{"formula": "tetragonal CuMgY₂", "sg": "P4/mmm", "xc": "r²SCAN", "volume [Å³ per atom]": 24.4}
{"formula": "tetragonal La₃SbN", "sg": "P4/mbm", "xc": "r2SCAN+rVV10", "volume [Å³ per atom]": 25.9}
{"formula": "Ruddlesden–Popper SnCs₂I₄", "xc": "r2SCAN+rVV10", "volume [Å³ per atom]": 50.8}
{"formula": "trigonal Al₂Pt₂YMg", "sg": "P3̄m1", "xc": "mBEEF", "volume [Å³ per atom]": 18.0}
{"formula": "tetragonal ordered InAs₀.₈Sb₀.₂", "sg": "I4̄m2", "case": "uniaxial strain ∥ [001]: +0.8%", "xc": "WC", "volume [Å³ per atom]": 29.9}
{"formula": "hexagonal Sc₄N₂SbTe", "sg": "P6̄m2", "xc": "SevenNet-0 (machine-learned potential)", "volume [Å³ per atom]": 17.1}
{"formula": "monoclinic Y₃Ce₂LaS₆", "sg": "C2/m", "xc": "r²SCAN", "volume [Å³ per atom]": 22.9}
{"formula": "orthorhombic MnGeBO₅", "sg": "Pnma", "xc": "r2SCAN+U", "volume [Å³ per atom]": 10.3}
{"formula": "tetragonal NbFr₂OF₅", "sg": "I4mm", "xc": "r²SCAN", "volume [Å³ per atom]": 23.0}
{"formula": "orthorhombic AlGa₅Mo₁₂Ta₆B₂₄", "sg": "Pmmm", "xc": "r²SCAN", "volume [Å³ per atom]": 10.3}
{"formula": "tetragonal Sn₂ZnAgTa₂TiGe", "sg": "P4", "xc": "r²SCAN", "volume [Å³ per atom]": 18.4}
{"formula": "orthorhombic MnCoYF₇", "sg": "Imma", "xc": "r2SCAN+U", "volume [Å³ per atom]": 13.9}
{"formula": "cubic RbCs₃GeSi₃", "sg": "P4̄3n", "xc": "r²SCAN", "volume [Å³ per atom]": 38.8}
{"formula": "trigonal Al₄Ga₃InN₈", "sg": "P3m1", "case": "12 GPa", "xc": "SevenNet-0 (machine-learned potential)", "volume [Å³ per atom]": 11.0}
{"formula": "hexagonal Hg₃AsS₄Cl", "sg": "P6₃mc", "xc": "GGA-PBE", "volume [Å³ per atom]": 27.5}
{"formula": "VP4", "sg": "C2/c", "xc": "r²SCAN", "volume [Å³ per atom]": 16.6}
{"formula": "monoclinic VTa₂HfS₈", "sg": "P2/m", "xc": "rVV10", "volume [Å³ per atom]": 20.3}
{"formula": "La3Co8Tl2", "sg": "P-3m1", "xc": "r²SCAN", "volume [Å³ per atom]": 19.4}
{"formula": "monoclinic ZnRh₂", "sg": "Cm", "xc": "r²SCAN", "volume [Å³ per atom]": 13.6}
{"formula": "Cu4AgSn", "sg": "F-43m", "xc": "r²SCAN", "volume [Å³ per atom]": 14.2}
{"formula": "triclinic Ta₃Ba₇O₁₅", "sg": "P1", "xc": "r²SCAN", "volume [Å³ per atom]": 16.6}
{"formula": "triclinic C₁₀H₇F₂NO₃S", "sg": "P1̄", "xc": "r2SCAN+D3(BJ)", "volume [Å³ per atom]": 10.9}
{"formula": "cubic MoLiNa₂F₆", "sg": "Fm3̄m", "xc": "HSE06", "volume [Å³ per atom]": 12.8}
{"formula": "hexagonal Pb₃NiLa₅", "sg": "P6₃/mcm", "xc": "r²SCAN", "volume [Å³ per atom]": 32.2}